DFT results

formula, space group, case, method, result, experiment
CaCoNiGe2, I-4m2, "(100) surface, 4.0 Å film", PBEsol+DMFT, electronic heat capacity coefficient γ 13.090 mJ/(mol K²), -
Cs2Te, "Pnma, no. 62", -, r²SCAN+rVV10, vibrational entropy (50 K) 56.4 J/(mol K); vibrational entropy (100 K) 102.0 J/(mol K); vibrational entropy (200 K) 152.4 J/(mol K); vibrational entropy (298 K) 181.8 J/(mol K); vibrational entropy (600 K) 234.0 J/(mol K); vibrational entropy (1000 K) 272.1 J/(mol K), -
Hf5Mo4Fe, P4/mmm, -, PBEsol+DMFT, electronic heat capacity coefficient γ 39.15 mJ/(mol K²), -
Nb5Ni4P4, I4/m, -, r2SCAN, energy above hull 0.0 meV/atom; cohesive energy 5.87 eV/atom; states at Fermi level 0.41 per eV per atom; unenhanced Sommerfeld coefficient 12.7 mJ/(mol K²); density 7.90 g/cm³, -
Ti4Ir2Co4NiPtAl4, "I-42m, no. 121", -, PBEsol+DMFT, electronic heat capacity coefficient γ 67.12 mJ/(mol K²), -
MoAl4, "Cm, no. 8", -, r2SCAN, energy above hull 44 meV/atom; cohesive energy 4.26 eV/atom; states at Fermi level 0.37 per eV per atom; unenhanced Sommerfeld coefficient 4.35 mJ/(mol K²); density 4.28 g/cm³, density = 4.287 g/cm³ (X-ray)
MgRuPtAl, "F-43m, no. 216", -, PBEsol+DMFT, electronic heat capacity coefficient γ 3.180 mJ/(mol K²), -
TlGaSe2, I4/mcm, -, "r²SCAN+rVV10, harmonic, at constant volume", harmonic heat capacity at 298 K by r2SCAN 96.0 J/(mol K), -